Calculated properties

Task: estimate the WC result for Nb₃N₂O₃ (Cmc2₁).
Answer: cell volume 415.8 Å³, number of formula units Z 4 and volume per atom 12.99 Å³

Q: What does PET-OMAD-S (machine-learned potential) give for Ti2Mo3 (C2/m)?
A: The cell volume is 154.0 Å³ and the number of atoms in the cell is 10.